DFT results

Task: estimate the r2SCAN meta-GGA result for Ga<sub>2</sub>NiCa (Cmcm, no. 63).
Answer: heat capacity C<sub>v</sub> at 50 K 28.8 J/(mol K), heat capacity C<sub>v</sub> at 100 K 66.4 J/(mol K), heat capacity C<sub>v</sub> at 200 K 89.2 J/(mol K), heat capacity C<sub>v</sub> at 298 K 94.8 J/(mol K), heat capacity C<sub>v</sub> at 600 K 98.4 J/(mol K) and heat capacity C<sub>v</sub> at 1000 K 99.2 J/(mol K)

Task: estimate the r2SCAN meta-GGA result for Ta<sub>3</sub>Sb (Pm-3n, no. 223).
Answer: heat capacity C<sub>v</sub> at 50 K 33.2 J/(mol K), heat capacity C<sub>v</sub> at 100 K 70.8 J/(mol K), heat capacity C<sub>v</sub> at 200 K 90.8 J/(mol K), heat capacity C<sub>v</sub> at 298 K 95.6 J/(mol K), heat capacity C<sub>v</sub> at 600 K 98.8 J/(mol K) and heat capacity C<sub>v</sub> at 1000 K 99.2 J/(mol K)

Task: estimate the r2SCAN meta-GGA result for SnMgCa (P-62m, no. 189).
Answer: heat capacity C<sub>v</sub> at 50 K 23.7 J/(mol K), heat capacity C<sub>v</sub> at 100 K 50.7 J/(mol K), heat capacity C<sub>v</sub> at 200 K 67.2 J/(mol K), heat capacity C<sub>v</sub> at 298 K 71.1 J/(mol K), heat capacity C<sub>v</sub> at 600 K 73.8 J/(mol K) and heat capacity C<sub>v</sub> at 1000 K 74.4 J/(mol K)

Q: What does r²SCAN+rVV10 give for MgAg<sub>2</sub>GeSe<sub>4</sub> (I-4, no. 82)?
A: The heat capacity C<sub>v</sub> at 50 K is 81.6 J/(mol K), the heat capacity C<sub>v</sub> at 100 K is 136.8 J/(mol K), the heat capacity C<sub>v</sub> at 200 K is 177.6 J/(mol K), the heat capacity C<sub>v</sub> at 298 K is 188.8 J/(mol K), the heat capacity C<sub>v</sub> at 600 K is 196.8 J/(mol K) and the heat capacity C<sub>v</sub> at 1000 K is 198.4 J/(mol K).

Q: What does r²SCAN+U give for Cr<sub>2</sub>AlInO<sub>6</sub> (R3, no. 146)?
A: The heat capacity C<sub>v</sub> at 50 K is 12 J/(mol K), the heat capacity C<sub>v</sub> at 100 K is 49 J/(mol K), the heat capacity C<sub>v</sub> at 200 K is 129 J/(mol K), the heat capacity C<sub>v</sub> at 298 K is 178 J/(mol K), the heat capacity C<sub>v</sub> at 600 K is 227 J/(mol K) and the heat capacity C<sub>v</sub> at 1000 K is 241 J/(mol K).

Q: What does r2SCAN meta-GGA give for AlMg<sub>2</sub>CuSe<sub>4</sub> (I-42m, no. 121)?
A: The heat capacity C<sub>v</sub> at 50 K is 60.0 J/(mol K), the heat capacity C<sub>v</sub> at 100 K is 116.0 J/(mol K), the heat capacity C<sub>v</sub> at 200 K is 167.2 J/(mol K), the heat capacity C<sub>v</sub> at 298 K is 183.2 J/(mol K), the heat capacity C<sub>v</sub> at 600 K is 195.2 J/(mol K) and the heat capacity C<sub>v</sub> at 1000 K is 197.6 J/(mol K).

Q: What does r2SCAN meta-GGA give for Ta<sub>2</sub>Ba<sub>3</sub>O<sub>7</sub> (I4/mmm, no. 139)?
A: The heat capacity C<sub>v</sub> at 50 K is 56 J/(mol K), the heat capacity C<sub>v</sub> at 100 K is 127 J/(mol K), the heat capacity C<sub>v</sub> at 200 K is 211 J/(mol K), the heat capacity C<sub>v</sub> at 298 K is 250 J/(mol K), the heat capacity C<sub>v</sub> at 600 K is 284 J/(mol K) and the heat capacity C<sub>v</sub> at 1000 K is 294 J/(mol K).

Q: What does r2SCAN meta-GGA give for CrKSe<sub>2</sub> (R-3m, no. 166)?
A: The heat capacity C<sub>v</sub> at 50 K is 29.2 J/(mol K), the heat capacity C<sub>v</sub> at 100 K is 66.0 J/(mol K), the heat capacity C<sub>v</sub> at 200 K is 88.8 J/(mol K), the heat capacity C<sub>v</sub> at 298 K is 94.8 J/(mol K), the heat capacity C<sub>v</sub> at 600 K is 98.4 J/(mol K) and the heat capacity C<sub>v</sub> at 1000 K is 99.2 J/(mol K).